Formula & Symmetry & Functional & Result \\
\hline
Ga3Mn4Hf2C3 & C2/c & r²SCAN & Fermi-level density of states g(EF) in the presence of SOC 0.36 per eV per atom \\
Bi2Ba4S7 & R-3m & HSE06 with spin-orbit coupling & difference between the direct and fundamental band gaps (HSE06+SOC) 0.00 eV; SOC-induced band gap narrowing (HSE06) 0.52 eV \\